Computed values

We ran r2SCAN meta-GGA on YCo2Al intermetallic (Pmma) and found that its average imaginary part of the interband relative permittivity (800–2500 nm) is 41.
We ran r2SCAN meta-GGA on calcium rhenium nitride (CaReN2) (P4/mmm) and found that its average imaginary part of the interband relative permittivity (800–2500 nm) is 8.6.
We ran r2SCAN meta-GGA on Zr4Sb2AsP (P-3m1) and found that its average imaginary part of the interband relative permittivity (800–2500 nm) is 34.
We ran r2SCAN meta-GGA on Ti2NiIr9 intermetallic (P4/mmm) and found that its average imaginary part of the interband relative permittivity (800–2500 nm) is 68.
When GdB2C2 (P4/mbm) is calculated with r2SCAN meta-GGA, the average imaginary part of the interband relative permittivity (800–2500 nm) is 11.
We ran r2SCAN meta-GGA on CaTcIrSi2 (I-4m2) and found that its average imaginary part of the interband relative permittivity (800–2500 nm) is 27.
When Mo2Ga5 (P4/mbm) is calculated with r2SCAN meta-GGA, the average imaginary part of the interband relative permittivity (800–2500 nm) is 37.
When yttrium palladium phosphide (YPdP) (P6_3/mmc) is calculated with r2SCAN meta-GGA, the average imaginary part of the interband relative permittivity (800–2500 nm) is 8.8.
We ran r2SCAN meta-GGA on Ca2MgZn4Al3 intermetallic (P-4m2) and found that its average imaginary part of the interband relative permittivity (800–2500 nm) is 23.
We ran r2SCAN meta-GGA on yttrium copper nitride (Y2CuN) (Cmcm) and found that its average imaginary part of the interband relative permittivity (800–2500 nm) is 19.
When ScPd12In3 intermetallic (P4/mmm) is calculated with r2SCAN meta-GGA, the average imaginary part of the interband relative permittivity (800–2500 nm) is 35.
When WPd4Pt intermetallic (P2/m) is calculated with r2SCAN meta-GGA, the average imaginary part of the interband relative permittivity (800–2500 nm) is 65.